Task: estimate the HSE06 hybrid DFT result for UTiO₅ (C2/c, #15).
Answer: calculated Eg^dir 3.55 eV